* C$_{14}$H$_{24}$Ge$_2$ in C2/m: rVV10 unit-cell volume (80 atoms) 783.9 Å³